Simulation summary

AsCl$_4$P$_3$Sr$_8$ (R$\bar{3}$m) by r²SCAN+rVV10 → average electron effective mass 0.46 mₑ
A15 tantalum by SevenNet-l3i5 (machine-learned potential) → G$_H$ 37.87 GPa, Hill-averaged Young's modulus 106.1 GPa, C11 233.9 GPa, C12 149.4 GPa, C44 35.21 GPa, Poisson's ratio (Hill) 0.400 [observed: Ta (Im-3m): Young's modulus = 190 GPa; Ta (bcc, Im-3m): shear modulus = 69.2 GPa, Poisson's ratio = 0.351]
Ag$_2$Ca$_4$Pt (R$\bar{3}$m) by DFT-r2SCAN → resistivity–mean free path product along the worst axis 25.5 ×10⁻¹⁶ Ω m²
Cl$_9$Fe$_2$K$_3$ (P$\bar{3}$m1) by r²SCAN+U+rVV10 → electric field gradient (EFG) V$_{zz}$ at iron nuclei 2.50 ×10²¹ V/m², Fe quadrupolar asymmetry parameter η$_Q$ 0.00